tetragonal Zn2Rh3Mg (space group #123) by r2SCAN => worst-axis ρ_0λ 9.65 ×10⁻¹⁶ Ω m²
rhombohedral V6C3O (space group #146) by MS0 (remark: doubtful: it includes the strain energy of another functional's geometry) => E_f -0.75 eV per atom
LiSrMoF6 (space group P312) by r²SCAN+U => Curie–Weiss temperature -0.28 K
tetragonal Bi2Ba4S (space group #139) by r²SCAN+rVV10 => formation energy relative to the convex hull 96 meV atom⁻¹, E_coh per atom 3.88 eV per atom, calculated density 5.36 g/cm3, formation energy with SOC -1.432 eV per atom
orthorhombic Ag2IrMg3 (space group #65) by r2SCAN => imaginary dielectric function ε_2 (interband only) at 0.5 eV 117, imaginary dielectric function ε_2 (interband only) at 0.75 eV 55, imaginary dielectric function ε_2 (interband only) at 1 eV 36, imaginary dielectric function ε_2 (interband only) at 1.25 eV 25, imaginary dielectric function ε_2 (interband only) at 1.5 eV 16, imaginary dielectric function ε_2 (interband only) at 2 eV 11
hexagonal carbon (0001) deposited on cubic beryllium selenide (110) by r²SCAN+rVV10 (remark: this method failed a lab check: work of separation) => work of interfacial separation 0.251 J/m^2
a-BPO4/gallium nitride interface by r2SCAN (remark: a learned potential made the glass) => mass density of the insulator 1.81 g/cm3, electronic dielectric constant of the gate insulator 1.94
hexagonal Co5Ir (space group #189), +3.6% shear, axes [1-100] and [0001] by HSE06 (remark: doubtful: the cell isn't fully relaxed) => D(E) averaged from about 0.2 eV below to about 0.2 eV above E_F 0.302 states/eV per atom, spin polarisation near the Fermi level -16.75 %, highest spin magnetic moment among all atomic sites 2.220 Bohr magnetons, strain energy per atom -14.32 meV atom⁻¹, stress in shear 0.742 GPa
LaPt2Al2 (space group P4/nmm) by r2SCAN => calculated bandgap 0.00 eV
orthorhombic In5Au6 (space group #65) by r2SCAN => shortest Au–Au bond length 2.66 angstrom, minimum gold–indium bond distance d_min 2.77 angstrom
cubic AlLiK2F6, conduction electrons by HSE06 + SOC => peak τ-scaled power factor σS²/τ at 300 K 3.1 ×10¹⁰ W/(m K² s), peak τ-scaled power factor σS²/τ at 600 K 8.8 ×10¹⁰ W/(m K² s), peak τ-scaled power factor σS²/τ at 900 K 16 ×10¹⁰ W/(m K² s)
Co2Ir (space group P-6m2) by PET-OMat-S (machine-learned potential) (remark: not the ground state) => c44 91.80 GPa, VRH Poisson's ratio 0.258, longitudinal sound velocity v_l (polycrystalline) 5.000 km s⁻¹, transverse sound velocity v_t of the polycrystalline aggregate 2.854 km s⁻¹, Debye temperature derived from elastic moduli 408.2 K
rhombohedral InNaS2 (space group #166) by AM05 => E_f -0.96 eV per atom
orthorhombic GaSbS3 (space group #36) by HSE06 => calculated lowest direct bandgap 2.44 eV, calculated E_gap with SO coupling 2.33 eV
orthorhombic SnSb (space group #63), 119Sn Mössbauer spectroscopy by r²SCAN+rVV10 => Sn IS vs. CaSnO3 or SnO2 2.40 mm/s, electric quadrupole splitting at the tin nucleus -0.53 mm/s, principal EFG component V_zz at the Sn site 6.04 ×10²¹ V/m², EFG asymmetry parameter η at the Sn site 0.62
hexagonal Bi2InRh3 (space group #193) by rev-vdW-DF2 => calculated bandgap 0.00 eV